{"formula": "C16H39NaO6Si3", "sg": "R3, no. 146", "xc": "r2SCAN+rVV10", "energy above hull [meV/atom]": 253, "cohesive energy [eV/atom]": 4.18, "density [g/cm³]": 1.28}
{"formula": "FeLi2O8P2", "sg": "P-1, no. 2", "xc": "r2SCAN+U", "energy above hull [meV/atom]": 80, "density [g/cm³]": 3.01}
{"formula": "Rb3Cd2Br7", "sg": "I4/mmm", "xc": "r2SCAN+rVV10", "energy above hull [meV/atom]": 33, "cohesive energy [eV/atom]": 2.81, "density [g/cm³]": 4.21}
{"formula": "Br6CsLaRb2", "sg": "P21/c, no. 14", "xc": "r2SCAN+rVV10", "energy above hull [meV/atom]": 59, "cohesive energy [eV/atom]": 3.66, "density [g/cm³]": 3.73}
{"formula": "EuF6Rh", "sg": "Fm-3m, no. 225", "xc": "DFT (r2SCAN)", "energy above hull [meV/atom]": 77, "cohesive energy [eV/atom]": 4.44, "density [g/cm³]": 4.12}
{"formula": "Ba3HfO9V2", "sg": "C2, no. 5", "xc": "r2SCAN+U", "energy above hull [meV/atom]": 50, "density [g/cm³]": 7.02, "formation energy with spin-orbit coupling [eV/atom]": -3.167}
{"formula": "Cs2TiTa6O18", "sg": "P-3m1", "xc": "DFT (r2SCAN)", "energy above hull [meV/atom]": 0.0, "cohesive energy [eV/atom]": 6.97, "density [g/cm³]": 6.91, "formation energy with spin-orbit coupling [eV/atom]": -3.081, "measured": "density = 6.93 g/cm³ (powder)"}
{"formula": "O6TiY2Zn", "sg": "R3, no. 146", "xc": "DFT (r2SCAN)", "energy above hull [meV/atom]": 67, "cohesive energy [eV/atom]": 6.40, "density [g/cm³]": 5.38}